Calculated properties

trigonal Co<sub>3</sub>Fe<sub>3</sub>Ni<sub>4</sub> in P3m1, #156
functional: MACE-MPA-0 (machine-learned potential)
K<sub>0</sub>: 177 GPa

Cs3UBr6 in P21/c
functional: r2SCAN+U
average volume per atom: 46.1 Å³/atom